DFT results

Task: estimate the GFN1-xTB (tight binding) result for TaMo$_3$S$_8$ (space group P$\bar{6}$m2) (remark: doubtful: it relaxed to a cell whose proportions differ from the given one's by over 8%).
Answer: unit cell volume (12 atoms) 211.8 Å³ and volume per atom 17.65 Å³

Q: What does r2SCAN give for Sc3Cu2Zn (space group P-3m1)?
A: The unit cell volume (12 atoms) is 209.6 Å³ and the volume per atom is 17.47 Å³.